Computed values

When TiNiAl$_2$ in #63 is calculated with DFT-LDA, the V/N is 13.9 Å³/atom.

We ran HISS on LaSc$_2$NS$_2$ in #164 and found that its electronic DOS in a window of about ±0.2 eV centered on the Fermi energy is 0.238 states/eV per atom.

We ran r²SCAN on Ca$_2$InSbN in #123 and found that its real dielectric function ε$_1$(633 nm) is 15 and its imaginary part of the dielectric function at 633 nm is 11.

When InB$_3$P$_3$As in #8 (ε$_{biax}$ = -0.5% in the (001) plane) is calculated with GFN1-xTB (tight binding), the computed E$_{gap}$ is 0.00 eV.

When CuInF$_5$ in #15 is calculated with r2SCAN+U, the EFG V$_{zz}$ (Cu) is -23.1 ×10²¹ V/m², the Cu-site field-gradient asymmetry parameter is 0.29, the magnitude of the Cu quadrupole coupling constant is 123 MHz, the highest NQR transition frequency for Cu is 62.2 MHz, the EFG V$_{zz}$ (In) is -4.30 ×10²¹ V/m² and the In-site field-gradient asymmetry parameter is 0.73.

When ScBa$_2$TaO$_6$ in #38 is calculated with r²SCAN, the frequency of the lowest Γ-point optical mode (negative values denote imaginary frequencies) is 90.85 cm⁻¹, the directionally averaged lattice thermal conductivity κ$_L$ at 300 K is 5.874 W/mK and the isotopically pure lattice thermal conductivity κ$_{pure}$ at 300 K, averaged over x, y and z is 5.888 W/mK.

We ran PBEsol+SOC on Sm$_2$ZnAl in #123 (using the Sm$_2$ZnIn cell parameters) and found that its magnetic moment per atom is 2.99 μB per atom.

When triclinic CeAg₂CuCl₈ in #2 is calculated with r2SCAN+rVV10 shifted to the HSE06 gap, the n (λ = 589 nm, E at 45° to a) is 1.99, the n(589 nm) at 23° from c is 2.21 and the index of refraction at 48° to the b-axis for a wavelength of 589 nm is 2.93.

We ran HSE on NaLiNpS$_3$ in #11 and found that its computed E$_{gap}$ is 2.42 eV.

We ran r²SCAN on ordered Ga$_{1.5}$Al$_{0.5}$NSb in #8 and found that its mean Sb-site bond distance (CN = 4) is 2.872 Å.

We ran GGA-PBEsol on Ba$_2$GeNAs in #11 (remark: without LO-TO splitting) and found that its highest Γ-point phonon frequency is 650 cm⁻¹.

When Bi2Fe4O9 in Pbam is calculated with GGA-PBEsol, the formation energy is -1.25 eV atom⁻¹.

When CaIrGaSn in #12 is calculated with r²SCAN, the Ca 3d partial density of states at the Fermi level per eV per Ca atom is 0.29, the Ir 5d partial density of states at the Fermi level per eV per Ir atom is 0.46, the Ga 4s partial density of states at the Fermi level per eV per Ga atom is 0.028, the Ga 4p partial density of states at the Fermi level per eV per Ga atom is 0.36, the Sn 5s partial density of states at the Fermi level per eV per Sn atom is 0.042 and the Sn 5p partial density of states at the Fermi level per eV per Sn atom is 0.35.

We ran r2SCAN+rVV10 on FrBaSbS$_4$ in #11 and found that its average phonon frequency of the Fr atoms is 41 cm⁻¹, its average phonon frequency of the Ba atoms is 79 cm⁻¹, its average phonon frequency of the Sb atoms is 164 cm⁻¹ and its average phonon frequency of the S atoms is 205 cm⁻¹.

We ran HSE on YFeO3 in C2/m and found that its computed E$_{gap}$ is 3.16 eV. Measurements on YFeO3 (Pnma) find a band gap of 2.6 eV (n-type electrode).

We ran r²SCAN on the (130) surface of Ti2Ge3 in Cmce and found that its surface energy is 1.32 J m-2.

We ran r²SCAN on CaHf$_3$N$_4$ in #194 and found that its T$_{vis}$ of a 10 nm film is 78 %, its hyperbolic spectral bandwidth Δ(ħω) is 0.22 eV and its average imaginary part of the interband relative permittivity (800–2500 nm) is 14.

When cubic BaZrO3 in Pm-3m (+2% uniaxial strain along [001], other dimensions held) is calculated with GGA-PBEsol, the ΔE vs. the undeformed cell is 5.154 meV/atom and the uniaxial stress (tension positive) is 5.849 GPa.

When Ta$_2$Co$_5$Rh(101) in #123 is calculated with r²SCAN, the electron work function is 4.46 eV.

When La$_2$Ir$_5$Ga$_4$ in #69 is calculated with r²SCAN, the plasma frequency ω$_p$ is 3.31 eV, the rms band velocity at the Fermi level is 4.30 ×10⁵ m/s, the product of resistivity and mean free path is 21.8 ×10⁻¹⁶ Ω m², the minimum plasma frequency is 2.03 eV, the maximum plasma energy ħω_p is 4.82 eV and the ρλ along the most favorable axis is 11.8 ×10⁻¹⁶ Ω m².

We ran r²SCAN on BaIr2As2 in I4/mmm and found that its frequency of the lowest Γ-point optical mode (negative values denote imaginary frequencies) is 76.15 cm⁻¹.

We ran r²SCAN on Mn$_4$Si in #221 and found that its shear modulus is 27 GPa and its tensile modulus is 70 GPa.

We ran r²SCAN on CaMgAu$_2$ in #123 and found that its V/N is 20.5 Å³/atom.

When V$_3$SnN in #63 is calculated with r²SCAN, the V 3d orbital occupancy per atom is 3.8, the band center ε_3d − E$_F$ of occupied V states is -2.10 eV, the Sn 5s orbital occupancy per atom is 1.4, the band center ε_5s − E$_F$ of occupied Sn states is -8.40 eV, the Sn 5p orbital occupancy per atom is 3.1 and the band center ε_5p − E$_F$ of occupied Sn states is -3.44 eV.

When FrRbAt$_2$O$_6$ in #6 is calculated with r²SCAN, the electron density-of-states effective mass is 0.49 m_0, the effective DOS N$_c$ (T = 300 K) is 8.5e+18 per cm³, the energy offset of the second conduction band from the first is 0.15 eV, the hole effective mass is 0.51 m_0, the density-of-states mass m$_d$* for holes is 0.48 m_0 and the N$_v$ at 300 K is 8.4e+18 per cm³.

We ran GGA-PBEsol on ScWRu in Imma (on the lattice of ScWFe) and found that its computed E$_{gap}$ is 0.00 eV.

When FePt$_5$P in #123 is calculated with r²SCAN, the Fe 3d partial density of states at the Fermi level per eV per Fe atom is 0.78, the Pt 5d partial density of states at the Fermi level per eV per Pt atom is 0.16 and the P 3p partial density of states at the Fermi level per eV per P atom is 0.086.

When (O$_2$)PtF$_6$ in #148 is calculated with HSE, the computed minimum direct band gap is 0.07 eV.

When Zr$_6$CN$_5$ in #12 is calculated with r²SCAN, the bulk elastic modulus is 255 GPa.

When Fe5CoPd2N2 in I4/mmm is calculated with r²SCAN, the mass density is 8.50 g/cc, the energy relative to competing phases is 20 meV/atom, the cohesive energy E$_c$ is 4.73 eV atom⁻¹ and the density of states at the Fermi level is 0.51 per eV per atom.

We ran r²SCAN on BaMg$_3$(P$_2$O$_7$)$_2$ in #14 and found that its ΔE$_{hull}$ is 0.0 meV/atom, its cohesive energy E$_c$ is 5.59 eV atom⁻¹ and its mass density is 3.53 g/cc.

When Zn$_3$Ga$_7$ in #12 is calculated with r²SCAN, the formation energy is 0.12 eV atom⁻¹.